Ca3SrSe4 (space group Cmmm, #65), calculated at 300 K by r²SCAN+rVV10 → a-axis κph within one 100 nm crystallite 5.8 W/m-K, phonon thermal conductivity in the b direction inside one 100 nm grain 5.1 W/m-K, intragrain lattice thermal conductivity along c for a grain size of 100 nm 6.2 W/m-K